Calculated properties

## Y6As2PSe3 (C2/m)
DFT (r2SCAN) results
elastic constant C44: 83.2 GPa
elastic constant C55: 46.0 GPa
elastic constant C66: 42.0 GPa
elastic constant C15: 19.5 GPa
elastic constant C25: -9.5 GPa
elastic constant C35: -6.5 GPa

## Zr3TaMn8 (Cm)
DFT (r2SCAN) results
elastic constant C11: 191 GPa
elastic constant C12: 23.2 GPa
elastic constant C13: 39.1 GPa
elastic constant C22: 207 GPa
elastic constant C23: 10.4 GPa
elastic constant C33: 200 GPa

## Y6C3Se2 (C2/m, #12)
DFT (r2SCAN) results
elastic constant C46: 11.4 GPa

## Sc3Pd2Ga (P4/mmm, #123)
DFT (r2SCAN) results
elastic constant C11: 147 GPa
elastic constant C12: 80.5 GPa
elastic constant C13: 94.3 GPa
elastic constant C33: 121 GPa
elastic constant C44: 52.9 GPa
elastic constant C66: 48.8 GPa

## Ni3GaAl2 (P4/mmm, #123)
DFT (r2SCAN) results
elastic constant C11: 222 GPa
elastic constant C12: 157 GPa
elastic constant C13: 156 GPa
elastic constant C33: 224 GPa
elastic constant C44: 123 GPa
elastic constant C66: 124 GPa

## Sr13Ir2 (P-1)
DFT (r2SCAN) results
elastic constant C44: 11.3 GPa
elastic constant C55: 8.8 GPa
elastic constant C66: 8.4 GPa
elastic constant C14: 0.4 GPa
elastic constant C15: -2.3 GPa
elastic constant C16: 3.0 GPa

## Tb2OsB6 (Pbam, #55)
DFT (r2SCAN) results
elastic constant C11: 459 GPa
elastic constant C12: 61.1 GPa
elastic constant C13: 118 GPa
elastic constant C22: 497 GPa
elastic constant C23: 97.5 GPa
elastic constant C33: 440 GPa

## C8H18O12U (P-1, #2)
r2SCAN+rVV10 results
elastic constant C44: 8.2 GPa
elastic constant C55: 7.3 GPa
elastic constant C66: 10.2 GPa
elastic constant C14: 0.7 GPa
elastic constant C15: -2.8 GPa
elastic constant C16: -2.2 GPa

## ScGa7N8 (Cm)
DFT (r2SCAN) results
elastic constant C11: 336 GPa
elastic constant C12: 110 GPa
elastic constant C13: 109 GPa
elastic constant C22: 322 GPa
elastic constant C23: 131 GPa
elastic constant C33: 326 GPa

## KV4O8 (C2/m, #12)
r2SCAN+U results
elastic constant C46: 0.1 GPa

## Fe4CoGa2 (R-3m, #166)
DFT (r2SCAN) results
elastic constant C11: 273 GPa
elastic constant C12: 107 GPa
elastic constant C13: 62.0 GPa
elastic constant C33: 318 GPa
elastic constant C44: 50.2 GPa
elastic constant C14: 34.8 GPa

## BaCaZnSb2 (Cmc2_1, #36)
r2SCAN+rVV10 and r2SCAN results
elastic constant C11: 90.5 GPa
elastic constant C12: 35.3 GPa
elastic constant C13: 22.0 GPa
elastic constant C22: 76.6 GPa
elastic constant C23: 18.5 GPa
elastic constant C33: 62.0 GPa

## Ag4AuIn (C2/m, #12)
DFT (r2SCAN) results
elastic constant C44: 38.4 GPa
elastic constant C55: 22.7 GPa
elastic constant C66: 38.8 GPa
elastic constant C15: 14.6 GPa
elastic constant C25: -1.1 GPa
elastic constant C35: -16.9 GPa

## C10H12N4O (P2/c, #13)
r2SCAN+rVV10 results
elastic constant C46: 0.5 GPa

## TaNiRuIr (Pmmm, #47)
DFT (r2SCAN) results
elastic constant C44: 195 GPa
elastic constant C55: 204 GPa
elastic constant C66: 203 GPa

## MgZr2Pt2 (P4/mbm, #127)
DFT (r2SCAN) results
elastic constant C11: 185 GPa
elastic constant C12: 126 GPa
elastic constant C13: 120 GPa
elastic constant C33: 205 GPa
elastic constant C44: 55.9 GPa
elastic constant C66: 71.1 GPa